According to r2SCAN+U, perovskite VGdO$_3$ has an O a-axis RMS displacement at 298 K of 0.073 Å, an rms vibrational amplitude of O in the b direction at 298 K of 0.074 Å and an rms vibrational amplitude of oxygen in the c direction at 298 K of 0.073 Å.
At the r2SCAN+rVV10 level, monoclinic Cu$_3$Se$_2$O$_6$F$_2$ [C2/m, no. 12] (remark: without LO-TO splitting) shows a highest Γ-point phonon frequency of 851 cm⁻¹.
At the HSE06 level, cubic CuTlK$_2$F$_6$ [Fm$\bar{3}$m, no. 225] shows a maximum absolute local magnetic moment on Cu (atomic-sphere integration) of 0.81 μ_B and a maximum absolute local magnetic moment on Tl (atomic-sphere integration) of 0.18 μ_B.
At the r2SCAN+rVV10 with HSE06 band edges level, the Si(110) [Fd$\bar{3}$m]/YNiBi(110) [F$\bar{4}$3m] heterojunction shows a valence band offset of Si with respect to YNiBi of -0.17 eV and a conduction band offset of Si with respect to YNiBi of 0.73 eV.
At the r2SCAN+rVV10 level, TiSiOF6 [P21/c] shows a crystallographic density D$_x$ of 3.01 g/cm3, an energy relative to competing phases of 13 meV/atom and a cohesive energy (E$_{coh}$) of 5.47 eV atom⁻¹.
At the PET-OMAD-S (machine-learned potential) level, rhombohedral Cu$_2$MgSe$_2$ [R$\bar{3}$m, no. 166] shows a mean atomic volume of 18 Å³ per atom.
At the HSE06 level, rhombohedral SrLi$_2$P$_2$O$_7$ [R32, no. 155] shows a theoretical bandgap of 6.8 eV.
At the r²SCAN level, tetragonal In$_6$Rh$_4$La [I$\bar{4}$2m, no. 121] shows a plasma frequency ω$_p$ of 2.72 eV, a √⟨v_F²⟩ of 3.48 ×10⁵ m/s, a bulk resistivity × electron mean free path of 24.5 ×10⁻¹⁶ Ω m², an ω$_p$,min of 2.23 eV, a maximum plasma energy ħω_p of 2.93 eV and a resistivity × MFP along the best axis of 21.5 ×10⁻¹⁶ Ω m².
According to r²SCAN, orthorhombic NiCoFe$_2$ [Pmmm, no. 47] has a bulk elastic modulus of 191 GPa.
According to r2SCAN+rVV10, NbF5 [Pmc21] has a niobium 4d occupation number per atom of 2.2, an occupied Nb 4d band centre relative to the VBM of -2.83 eV, a fluorine 2p occupation number per atom of 5.4 and an occupied F 2p band centre relative to the VBM of -1.38 eV.
According to HSE06, Li3CrV4O8 [C2/m] has a theoretical bandgap of 0.8 eV.
At the r2SCAN+rVV10 level, amorphous 76.1ZrO$_2$-8.7La$_2$O$_3$-15.2SiO$_2$ (mol%) (remark: a learned potential made the glass) shows a clamped-ion relative permittivity of 4.25 and a static dielectric constant (electronic + ionic) of 21.6.
At the PBEsol level, monoclinic AlInB$_2$P$_4$ [Pm, no. 6] shows an isotropic aggregate V$_S$ of 4.004 km/s and a Θ$_D$ (elastic) of 517.0 K.
According to PET-OMat-S (machine-learned potential), rhombohedral Ni$_2$SrGe [R$\bar{3}$m, no. 166] has a G$_{Hill}$ of 30.31 GPa, an aggregate Young's modulus Y (VRH) of 79.32 GPa, a single-crystal elastic constant C11 of 167.9 GPa, a single-crystal elastic constant C12 of 77.17 GPa, a single-crystal elastic constant C13 of 20.49 GPa and a single-crystal elastic constant C33 of 95.86 GPa.
According to r2SCAN+D3(BJ), CdSc2Se4 [P-42m] has a one-third of the trace of the high-frequency dielectric tensor of 5.555, an isotropically averaged refractive index n(λ → ∞) of 2.357 and a n$_e$ − n$_o$ of -0.051.
At the r2SCAN+U level, orthorhombic TiNa$_2$Cl$_4$ [Pbam, no. 55] shows a magnetic transition temperature (MFA) of 30 K, a Curie–Weiss temperature of -30 K and a slowest magnon speed of 0.48 km/s.